Simulation summary

| Compound | Symmetry | Functional | Remark | Result |
|---|---|---|---|---|
| Co2LuLaSi2 | Imma, orthorhombic | DFT-PBEsol | - | cell volume 423.7 Å³; number of atoms in the cell 24; volume per atom 17.65 Å³ |
| C2H2N8O3Pb | C2/c, monoclinic | r2SCAN+rVV10 | - | volume of the unit cell 668.2 Å³; number of atoms in the cell 64; volume per atom 10.44 Å³ |
| FeOCl | Pmmn, orthorhombic | DFT-PBE | - | unit cell volume (6 atoms) 111.2 Å³ |
| ScInAl2N4 | P4mm | DFT-PBEsol | - | unit cell volume 82.25 Å³; number of formula units Z 1 |
| eta-carbide Ni2W4C | - | DFT (r2SCAN) | - | volume of the unit cell 1420 Å³; number of formula units Z 16; volume per atom 12.68 Å³ |
| Ir3Co2Ti3 | P-62m, hexagonal | hybrid DFT (HSE06) | - | volume of the unit cell (Z = 1) 108.0 Å³; volume per atom 13.50 Å³ |
| AuAgZn2 | Fm-3m | DFT (r2SCAN) | - | unit cell volume (16 atoms) 248.0 Å³; volume per atom 15.50 Å³ |
| InCaN | P63mc, hexagonal | r2SCAN+rVV10 | - | unit cell volume (Z = 2) 110.6 Å³; volume per atom 18.43 Å³ |
| MoVW2 | Fm-3m, cubic | DFT-PBEsol | - | unit cell volume 238.1 Å³; number of formula units Z 4 |
| Sn5Ge4Si3 | Cm, monoclinic | DFT (LDA) | - | unit cell volume 613.1 Å³; number of atoms in the cell 24; volume per atom 25.55 Å³ |
| WTiC2 | R-3m, rhombohedral | DFT (LDA) | - | cell volume (hexagonal axes, Z = 3) 117.9 Å³ |
| A15 Cr3Si | - | revPBE+D3 | - | unit-cell volume (Z = 2) 87.92 Å³ |
| PtY | Pm-3m, cubic | WC | - | volume of the unit cell 41.25 Å³; number of atoms in the cell 2 |
| CoCdCr4O8 | F-43m | DFT-PBEsol | not the ground state | cell volume V 603.1 Å³; number of formula units Z 4; volume per atom 10.77 Å³ |
| MgGeZn3O5 | Imm2, orthorhombic | HISS | - | cell volume V 250.4 Å³; number of atoms in the cell 20; volume per atom 12.52 Å³ |
| Pb2VI6 | C2/m, monoclinic | DFT (LDA) | - | unit cell volume (Z = 2) 659.6 Å³ |
| Pd2OHF3 | P21, monoclinic | DFT (r2SCAN) | - | cell volume V (14 atoms) 166.5 Å³ |
| TaCu16Bi7O32 | C2, monoclinic | HSEsol | - | volume of the conventional unit cell (112 atoms) 1239 Å³ |
| Cd3MgSe2Te2 | Cm, monoclinic | PET-OMat-S (machine-learned potential) | - | unit cell volume 515.5 Å³; number of formula units Z 2 |
| AlInSb2 | P3m1, trigonal | DFT-PBEsol | - | cell volume V 255.0 Å³; number of formula units Z 2 |
| CuN2O6 | Pmc21, orthorhombic | r2SCAN+U+rVV10 | - | unit cell volume (Z = 4) 481.0 Å³; volume per atom 13.36 Å³ |
| Cd2B | P-3m1, trigonal | OFR2 | - | volume of the conventional unit cell 96.58 Å³; number of formula units Z 2; volume per atom 16.10 Å³ |
| delta′-NbN | P63/mmc, hexagonal | SCAN | - | volume of the unit cell (Z = 2) 43.44 Å³; volume per atom 10.86 Å³ |
| HgAuAgSiTe4 | I-4, tetragonal | DFT (LDA) | - | volume of the conventional unit cell (Z = 2) 475.1 Å³; volume per atom 29.69 Å³ |